Computed values

formula & space group & functional & result \\
\hline
SrN2 & I4/mmm & r²SCAN+rVV10 & unit cell volume 91.14 Å³; number of formula units Z 2 \\
Mg$_{2}$HfSn$_{3}$I$_{14}$ (magnesium hafnium tin iodide) & P1 & DFT-HSE06 & unit cell volume 893.4 Å³; number of atoms in the cell 20 \\